Calculated properties

With PET-OMAD-S (machine-learned potential), we obtain for half-Heusler ZrPtSn a cell volume (Z = 4) of 254.1 Å³.